Simulation summary

According to r2SCAN, NiAlSi (No. 131) has a unit cell volume (Z = 2) of 82.44 Å³.
At the r2SCAN level, SrNiF6 (No. 132) shows a cell volume (Z = 2) of 209.4 Å³.
At the r2SCAN level, Th2Rh6B (No. 225) shows a unit-cell volume (36 atoms) of 580.0 Å³.
At the PBEsol level, InAl3AsP3 (No. 38) shows a unit cell volume (16 atoms) of 354.7 Å³.
According to LDA, SrPd2Si2 (No. 139) has a volume of the unit cell of 177.0 Å³, a number of formula units Z of 2 and a volume per atom of 17.70 Å³.
At the SevenNet-l3i5 (machine-learned potential) level, Sr2Cu2CoO2Se2 (No. 139) shows a unit-cell volume of 307.4 Å³ and a number of formula units Z of 2.
At the r2SCAN level, Ca2GeO4 (I41/acd) shows a volume of the conventional unit cell (56 atoms) of 651.8 Å³ and a volume per atom of 11.64 Å³.
According to SevenNet-0+D3(BJ) (machine-learned potential), periclase (magnesium monoxide) has a cell volume V of 74.21 Å³ and a number of atoms in the cell of 8.
According to vdW-DF, VCu (No. 11) has a unit cell volume of 52.85 Å³, a number of formula units Z of 2 and a volume per atom of 13.21 Å³.
At the HSE06 level, Ta2Mn (No. 139) shows a volume of the unit cell of 93.26 Å³ and a number of formula units Z of 2.
According to optB88-vdW, VCl3 (vanadium trichloride) (No. 148) has a unit cell volume (hexagonal axes) of 532.6 Å³ and a number of atoms in the cell of 24.
According to r2SCAN+rVV10, CrP2N5 (No. 2) has a cell volume V of 618.7 Å³ and a number of formula units Z of 6.
At the r2SCAN level, Ba2Au3Ga (No. 69) shows a conventional cell volume (Z = 8) of 1362 Å³.
According to HSE06, NiPtH6 (No. 148) has a volume of the conventional unit cell (hexagonal axes) of 182.3 Å³ and a number of formula units Z of 3.
At the r2SCAN level, Nb3N2 (No. 71) shows a unit cell volume of 123.7 Å³ and a number of atoms in the cell of 10.
At the PBE level, Pd2Ge (No. 194) shows a cell volume of 91.99 Å³ and a number of atoms in the cell of 6.
At the MACE-MPA-0 (machine-learned potential) level, Sc5TiAs6 (No. 12) shows a unit cell volume (24 atoms) of 479.5 Å³.
At the LDA level, tetradymite-type Sb2SeTe2 (No. 166) shows a cell volume V (hexagonal axes) of 445.3 Å³ and a number of atoms in the cell of 15.
According to r2SCAN+rVV10, Zr2Co2Sn (No. 65) has a unit-cell volume of 172.4 Å³ and a number of atoms in the cell of 10.
At the r2SCAN level, τ-Ti3Ni20B6 shows a cell volume (116 atoms) of 1133 Å³.
According to r2SCAN, PtAg (No. 123) has a volume of the conventional unit cell (2 atoms) of 32.34 Å³ and a volume per atom of 16.17 Å³.
At the r2SCAN+rVV10 level, Rb3Pb2PuS6 (No. 12) shows a unit-cell volume (Z = 2) of 689.8 Å³ and a volume per atom of 28.74 Å³.
At the r2SCANh level, YBO3 (yttrium orthoborate) (No. 167) shows a unit-cell volume (hexagonal axes) of 354.9 Å³ and a number of atoms in the cell of 30.
According to r2SCAN+rVV10, BaCl2 (barium dichloride) (No. 194) has a volume of the conventional unit cell (Z = 2) of 164.0 Å³ and a volume per atom of 27.34 Å³.
According to r2SCAN, Al2C (No. 164) has a volume of the unit cell (6 atoms) of 81.96 Å³ and a volume per atom of 13.66 Å³.
At the r2SCAN level, RbNaIn2Te4 (No. 125) shows a conventional cell volume of 555.5 Å³ and a number of atoms in the cell of 16.
According to MS0, CsKNa2Te2 (No. 99) has a cell volume (6 atoms) of 229.5 Å³.
At the r2SCAN level, MnFeNiPt2 (No. 8) shows a cell volume V of 137.6 Å³, a number of atoms in the cell of 10 and a volume per atom of 13.76 Å³.
At the vdW-DF2 level, BaHfAs2O8 (No. 12) shows a cell volume V of 405.9 Å³ and a number of formula units Z of 2.
According to r2SCAN+U, Fe2CrSbO6 (No. 1) has a unit-cell volume of 109.9 Å³ and a number of formula units Z of 1.
According to PBEsol, TaW2Nb (Pmmm) has a volume of the conventional unit cell of 65.86 Å³ and a number of atoms in the cell of 4.
According to PBE, hexagonal close-packed iridium has a cell volume V (2 atoms) of 29.18 Å³.